Simulation summary

| compound | space group | method | result |
|---|---|---|---|
| monolayer ZrNCl on Ru(10-10) | - | r2SCAN+rVV10 | unrelaxed work of separation W$_{sep}$ 0.597 J m⁻²; vertical separation d$_z$ at the interface 2.589 Å; WF of the contact 4.864 eV; shift of the vacuum level caused by the 2D overlayer -0.182 eV |
| La3GaOS5 | Pnma | r2SCAN | phonon cutoff frequency 448 cm^-1; highest longitudinal-optic mode frequency at the Brillouin zone centre 448 cm^-1; phonon band centre 199 cm^-1; Debye characteristic temperature from the first moment of the phonon spectrum 382 K; widest phononic band gap 18 cm^-1; energy of zero-point lattice vibrations 37.0 meV per atom |